{"compound": "CsICl6", "space_group": "R-3m", "method": "DFT (r2SCAN)", "unit cell volume (hexagonal axes) [Å³]": 789.9, "number of formula units Z": 3, "volume per atom [Å³]": 32.91}